Calculated properties

Q: What does r²SCAN give for GeSi2O6 (space group C2)?
A: The unit cell volume is 232.4 Å³, the number of formula units Z is 2 and the volume per atom is 12.91 Å³.

Task: estimate the r²SCAN+rVV10 result for 2H delafossite AlAuO₂.
Answer: unit cell volume 88.24 Å³ and number of formula units Z 2

Q: What does r²SCAN give for WTaTiSi₆ (space group P2, #3)?
A: The unit cell volume is 125.1 Å³, the number of formula units Z is 1 and the volume per atom is 13.90 Å³.

Task: estimate the rSCAN result for Ga₄PBi₃ (space group P4̄3m, #215).
Answer: unit cell volume 230.4 Å³ and number of formula units Z 1

Q: What does rev-vdW-DF2 give for β-FeB?
A: The unit cell volume is 62.96 Å³ and the number of formula units Z is 4.

Q: What does r²SCAN give for Ba4Ta25O40 (space group P2/m)?
A: The unit cell volume is 893.5 Å³ and the number of formula units Z is 1.

Task: estimate the r²SCAN result for NaLi3Np2Se6 (space group C2/m).
Answer: unit cell volume 567.1 Å³, number of formula units Z 2 and volume per atom 23.63 Å³

Q: What does r²SCAN+rVV10 give for NiTaTe₂ (space group Pmna, #53)?
A: The unit cell volume (16 atoms) is 362.4 Å³.

Task: estimate the PBEsol result for BaMg2P2 (space group P-3m1).
Answer: unit cell volume (Z = 1) 122.4 Å³

Q: What does r²SCAN+rVV10 give for CuTlSe₄ (space group P2₁/c, #14)?
A: The unit cell volume (24 atoms) is 592.8 Å³.

Q: What does r²SCAN give for La₂BaO₄ (space group Fd3̄m, #227)?
A: The unit cell volume (56 atoms) is 1155 Å³.

Task: estimate the PBEsol result for 1T-TiSe₂.
Answer: unit cell volume 62.25 Å³ and number of formula units Z 1

Task: estimate the r²SCAN result for Sr3Al2P4 (space group C2/c).
Answer: unit cell volume (Z = 4) 897.8 Å³

Q: What does HSE06 give for antiperovskite SnSr₃O?
A: The unit cell volume is 136.3 Å³ and the number of atoms in the cell is 5.

Q: What does HSE06 give for FeMg₃GeO₆ (space group C2, #5)?
A: The unit cell volume (22 atoms) is 220.7 Å³.

Task: estimate the r²SCAN result for Zn₃Ba₃N₄ (space group P1̄, #2).
Answer: unit cell volume (Z = 1) 234.2 Å³